DFT results

Calculations on LiLa5Si4 in #38 with MACE-MPA-0 (machine-learned potential) yield a unit-cell volume (20 atoms) of 557.3 Å³. Calculations on LaNi4Al in #65 with r2SCAN yield a unit-cell volume (Z = 2) of 175.7 Å³.